First-principles data

Compound	Space group	Method	Result
beta-yttrium trialuminide	-	r²SCAN	mean Bader basin volume (Y) 16.2 Å³; mean Bader basin volume (Al) 20.5 Å³
Sr3O2(AsO4)	Cmc21	r²SCAN	mean Bader basin volume (Sr) 17.6 Å³; mean Bader basin volume (As) 8.2 Å³; mean Bader basin volume (O) 17.7 Å³
Hf2MoAu intermetallic	P4/mmm	r²SCAN	mean Bader basin volume (Hf) 14.6 Å³; mean Bader basin volume (Mo) 21.2 Å³; mean Bader basin volume (Au) 24.4 Å³
Bi2MgTe4 (bismuth magnesium telluride)	R-3m	r2SCAN+rVV10	mean Bader basin volume (Bi) 26.7 Å³; mean Bader basin volume (Mg) 7.0 Å³; mean Bader basin volume (Te) 42.6 Å³
La3Pd4As4 (lanthanum palladium arsenide)	Immm	r²SCAN	mean Bader basin volume (La) 21.9 Å³; mean Bader basin volume (Pd) 20.3 Å³; mean Bader basin volume (As) 21.8 Å³
MgMnTeO6	P-31c	r2SCAN+U	mean Bader basin volume (Mg) 5.1 Å³; mean Bader basin volume (Mn) 6.6 Å³; mean Bader basin volume (Te) 8.4 Å³; mean Bader basin volume (O) 12.8 Å³
Zr4AlGe (zirconium aluminum germanide)	I422	r²SCAN	mean Bader basin volume (Zr) 19.4 Å³; mean Bader basin volume (Al) 20.1 Å³; mean Bader basin volume (Ge) 25.2 Å³
Sc5ZrPd6 intermetallic	Immm	r²SCAN	mean Bader basin volume (Sc) 11.0 Å³; mean Bader basin volume (Zr) 14.0 Å³; mean Bader basin volume (Pd) 24.6 Å³
C14H13IN2PdS	P-1	r2SCAN+rVV10	mean Bader basin volume (N) 12.1 Å³; mean Bader basin volume (H) 7.0 Å³; mean Bader basin volume (Pd) 21.8 Å³; mean Bader basin volume (C) 10.3 Å³; mean Bader basin volume (S) 21.1 Å³; mean Bader basin volume (I) 48.7 Å³
Mg2Ag3Sn	P2/m	r²SCAN	mean Bader basin volume (Mg) 6.4 Å³; mean Bader basin volume (Ag) 25.7 Å³; mean Bader basin volume (Sn) 24.6 Å³
LiBa4Bi3O12 (lithium barium bismuth oxide)	Im-3m	r²SCAN	mean Bader basin volume (Li) 3.5 Å³; mean Bader basin volume (Ba) 23.4 Å³; mean Bader basin volume (Bi) 11.9 Å³; mean Bader basin volume (O) 14.5 Å³
S4At2O15	P1	r2SCAN+rVV10	mean Bader basin volume (S) 3.8 Å³; mean Bader basin volume (At) 24.9 Å³; mean Bader basin volume (O) 15.6 Å³